Computed values

Fr5AmO6 in C2/m / r2SCAN meta-GGA / onset of opposite-spin states below the top of the valence band: 0.92 eV / width of the fully spin-polarized energy window above the CBM: 0.97 eV
Tb4HgS2(0001) slab in No. 166 / r2SCAN meta-GGA / ΔE_ads of undissociated NH3 at the r²SCAN level: -0.96 eV
TaNb2VN in No. 123 / r2SCAN meta-GGA / computed energy band gap: 0.00 eV
KPbCuCl6 in C2 / r2SCAN+rVV10 / electron effective mass along [010]: 9.2 m₀ / effective electron mass at 11° to the [101] direction: 12 m₀ / effective electron mass at 7° to the [10−1] direction: 27 m₀
RhCu in Amm2 / r2SCAN+rVV10 / DOS within ~0.2 eV of EF: 1.273 states/eV per atom
cubic spinel ZnGa2O4, uniaxial strain ∥ [111]: -1% / r2SCAN meta-GGA / ε(0): 10.4 [lab value: unstrained ZnGa2O4 (spinel, Fd-3m): static permittivity = 9.8 (ceramic)]
spodumene (LiAlSi2O6) / r2SCAN meta-GGA / calculated density: 3.17 g/cc / formation energy ΔEcp relative to the most competing phases: 7 meV per atom / atomisation energy per atom: 6.18 eV/atom [lab value: density = 3.2 g/cm³ (α-spodumene)]
Lu2O2S in No. 164 / r2SCAN meta-GGA / gravimetric heat capacity at constant volume (298 K): 0.253 kJ/(kg K)
Re3Pd in No. 194, spin polarisation off / r2SCAN meta-GGA / calculated density: 18.96 g/cc / atomisation energy per atom: 6.74 eV/atom / N(EF): 0.347 per eV per atom
Sr2BiScO6 in No. 14 / HSE06 hybrid DFT / phonon thermal conductivity along a at 300 K from the BTE with HSE06 force constants: 3.76 W/mK / lattice thermal conductivity along the b axis at 300 K from the Boltzmann transport equation with HSE06: 3.59 W/mK / κL along c at 300 K (HSE06, phonon BTE): 3.86 W/mK / phonon mean-free-path at a normalised accumulated thermal conductivity of 0.5 at 300 K (Peierls–Boltzmann equation, HSE06): 46.5 nm / isotopically pure mean κL at 300 K (HSE06, BTE): 3.75 W/mK / proportion of heat-carrying phonon scattering due to 4-phonon interactions at 300 K (Peierls-Boltzmann equation, HSE06 hybrid functional): 8.1 %
Li2MgSi in No. 215 / Meep, on r2SCAN with the gap of HSE06 / extinction ratio of the wire-grid polariser at a wavelength of 193 nm: 5.8 dB / wire-grid transmission for the passed polarisation at 193 nm: 27 %
Mg2AsF in No. 59 / r2SCAN meta-GGA / calculated density: 3.57 g/cc / formation energy ΔEcp relative to the most competing phases: 143 meV per atom / atomisation energy per atom: 3.58 eV/atom
SrZrF6 in No. 67 / DD-RSH-CAM / computed min. direct gap: 12.71 eV
CaCrO3 in No. 62 / r2SCAN+U / hull distance: 46 meV per atom / calculated density: 4.44 g/cc
La3Co2B2N3(001) slab in No. 139, top layer LaN, then N / r2SCAN meta-GGA / work function: 1.89 eV
NaAlSiS4 in No. 63 / r2SCAN meta-GGA / computed energy band gap: 2.85 eV
Th4CSe3 in No. 65 / r2SCAN meta-GGA / total magnetic moment per atom: 0.00 μB per atom
Sc3MgAg in No. 63 / r2SCAN meta-GGA / single-crystal elastic constant C11: 98.6 GPa / single-crystal elastic constant C12: 53.8 GPa / single-crystal elastic constant C13: 37.5 GPa / single-crystal elastic constant C22: 76.7 GPa / single-crystal elastic constant C23: 56.6 GPa / single-crystal elastic constant C33: 98.4 GPa
AuTi4N3 in No. 194 / r2SCAN meta-GGA / real part of the relative permittivity at 633 nm: -9.4 / imaginary part of the dielectric constant at a wavelength of 633 nm: 22
HgGa4P4S in No. 160 / r2SCAN meta-GGA / lowest q = 0 optical phonon frequency ν_opt (minus sign if imaginary): 28.36 cm^-1
perovskite LaErO3 / r2SCAN meta-GGA / maximum polar-mode LO frequency ωLO: 603 cm^-1
PtAu2Sn2Ge2 in C2/m / r2SCAN meta-GGA / resistivity × MFP, worst axis: 20.2 ×10⁻¹⁶ Ω m²
Nb3Cr3N in No. 227 / r2SCAN meta-GGA / single-crystal elastic constant C11: 392 GPa / single-crystal elastic constant C12: 126 GPa / single-crystal elastic constant C44: 110 GPa
BaLaMnSnO6 in No. 8 / r2SCAN+U / electron effective mass m*: 1.20 m₀
Ca2ZrO4 in Pbam, interstitial Zr / r2SCAN with HSE06 band edges (remark: further charges may be stable) / ε(0/1+) − Ev: 4.84 eV / Ec − ε(0/1+): 0.63 eV
BaPtPuS3 in No. 63 / r2SCAN meta-GGA / average atomic basin volume of barium from Bader analysis: 25.6 Å^3 / average atomic basin volume of platinum from Bader analysis: 21.2 Å^3 / average atomic basin volume of plutonium from Bader analysis: 18.6 Å^3 / average atomic basin volume of sulfur from Bader analysis: 25.0 Å^3
BaPdO3 in P6322 / HSE06 hybrid DFT / calculated density: 5.734 g/cc / average nearest-neighbor distance ⟨dNN⟩: 2.139 Å / cell parameter a: 6.015 Å / cell parameter along the c axis: 5.393 Å / avg. NN distance at the Ba site (6 neighbors): 2.675 Å
YZrZn2(110) slab in No. 123, film thickness 7.2 Å / r2SCAN meta-GGA / DOS within ~0.2 eV of EF: 1.060 states/eV per atom
Sn3SeS2 in C2/c / r2SCAN+rVV10 / Vzz(Se): -2.45 ×10²¹ V/m² / Se quadrupolar asymmetry parameter ηQ: 0.24
CdZnAs4 in No. 7 / r2SCAN meta-GGA / cell volume per atom: 25.3 Å³/atom
Fr2PoO3 in No. 147 / r2SCAN+rVV10 shifted to the HSE06 gap / n(E ⊥ c) at 589 nm: 1.92 / c-axis refractive index at 589 nm: 1.84
CuAsO4 in No. 82 / DFT (PBEsol) (remark: doubtful) / mean electronic dielectric constant ε∞: 8.097 / average κL at 300 K: 9.471 W/mK / 300 K lattice thermal conductivity (LTC) transverse to the c axis: 11.91 W/mK / κL,c(300 K): 4.588 W/mK / average κL at 300 K (isotopically pure): 9.494 W/mK / direction-averaged n(0): 2.845